* Zr$_{4}$AuGaN$_{2}$ (P$\bar{6}$m2): r2SCAN meta-GGA formation energy -1.24 eV per atom
* AgNiPS$_{4}$ (P2$_{1}$/m): r2SCAN+rVV10 formation energy -0.25 eV per atom
* C23H45N3O3 (P1): r2SCAN+rVV10 formation energy -0.26 eV per atom
* LaPtSn$_{3}$ (Cmmm): r2SCAN meta-GGA formation energy -0.75 eV per atom